Calculated properties

Task: estimate the SevenNet-l3i5 (machine-learned potential) result for lanthanum aluminium oxide in P3m1.
Answer: unit-cell volume 68.92 Å³ and number of formula units Z 1

Task: estimate the HSE06 result for MgCd2HgSe4 in P3m1.
Answer: unit-cell volume 227.8 Å³ and number of atoms in the cell 8

Task: estimate the r2SCAN result for CsCuMgF6 in Imma.
Answer: unit-cell volume (Z = 4) 529.6 Å³

Task: estimate the rev-vdW-DF2 result for In2ClI in Amm2.
Answer: unit-cell volume 269.7 Å³ and number of atoms in the cell 8